Computed values

According to r2SCAN+U, the (010) surface of FeNbO4 in C2/m (ending in half a plane of FeNbO4 over FeNbO4, from the bulk band edges) has a surface EA of 4.25 eV.
According to r2SCAN+rVV10, As1 Se3 Te4 Y8 in No. 166 has a principal EFG component Vzz at the As site of -0.22 ×10²¹ V/m², an asymmetry parameter η of the As EFG tensor of 0.00, a magnitude of the As quadrupole coupling constant of 1.68 MHz, a highest nuclear quadrupole resonance frequency of arsenic of 0.838 MHz, a principal EFG component Vzz at the Se site of 0.93 ×10²¹ V/m² and an asymmetry parameter η of the Se EFG tensor of 0.78.
At the r2SCAN+rVV10 level, cubic Au (111) deposited on rhombohedral Tl2O (0001), coincidence cell 2 shows a shortest nearest-neighbour distance across the interface of 2.82 Å and an interface dipole potential of 1.19 eV.
According to r2SCAN + spin-orbit coupling, Cu2CdF8 (copper cadmium fluoride) in No. 97 has an energy separation of the spin-split valence bands of 0.00 meV, a conduction-band spin splitting of 2 meV and a coefficient α of the linear-in-k spin splitting in the conduction band of 0.11 eV Å.
At the r2SCAN+rVV10 level, MgIn2S4 in I-42m shows a root mean square atomic displacement (Mg, ∥ c, 298 K) of 0.110 Å, a r.m.s. amplitude of thermal vibration of Mg transverse to the c-axis at T = 298 K of 0.129 Å, a root mean square atomic displacement (In, ∥ c, 298 K) of 0.123 Å, a r.m.s. amplitude of thermal vibration of In transverse to the c-axis at T = 298 K of 0.107 Å, a root mean square atomic displacement (S, ∥ c, 298 K) of 0.114 Å and a r.m.s. amplitude of thermal vibration of S transverse to the c-axis at T = 298 K of 0.116 Å.
At the r2SCAN level, Zn4P6N12S in I-43m (remark: signs depend on the cell's orientation) shows a d14 coefficient for second-harmonic generation of 3.02 pm/V.
At the r2SCAN level, Ca5RhAu4 in P4/mmm shows a Rh 4d PDOS per atom integrated over occupied states of 9.0, an occupied Rh 4d band centre relative to EF of -1.61 eV, an Au 5d PDOS per atom integrated over occupied states of 9.8 and an occupied Au 5d band centre relative to EF of -4.78 eV.
According to r2SCAN, CaHgF4 in P4/nmm (2 + 2 superlattice) has a ΔHf of -2.93 eV atom⁻¹.
According to r2SCAN, Y3Zr3IrTe2 in P-62m has an unscreened Drude plasma energy of 2.79 eV, an unscreened plasma energy (minimum over polarisation directions) of 1.64 eV, a lowest bulk plasmon energy of 15.94 eV, a −Re(ε)/Im(ε) at a wavelength of 633 nm of 0.07, a solar absorptance of an opaque sample of 47 % and a visible light transmittance of a 10 nm film of 34 %.
At the PBEsol level, BaZnBO3F in P-6 (+1% biaxial strain in the (11-20) plane) shows a minimum optical phonon frequency ω_min at the Γ point (imaginary modes negative) of 106.6 1/cm, a relative permittivity εr (electronic contribution, averaged over directions) of 3.113 and a zero-frequency electronic refractive index (directional average) of 1.764.
At the HSE06 + spin-orbit coupling level, holes in KYTe2 in R-3m shows a Seebeck coefficient at 600 K and a carrier concentration of 1e+18 cm⁻³ of 496 uV/K, a Seebeck coefficient at 600 K and a carrier concentration of 1e+19 cm⁻³ of 301 uV/K, a Seebeck coefficient at 600 K and a carrier concentration of 1e+20 cm⁻³ of 133 uV/K and a Seebeck coefficient at 600 K and a carrier concentration of 1e+21 cm⁻³ of 46 uV/K.
According to r2SCAN+rVV10, DyAl2PBr6 in Cmcm (remark: 4f moments left out) has a magnetic moment per atom of 0.00 μB per atom.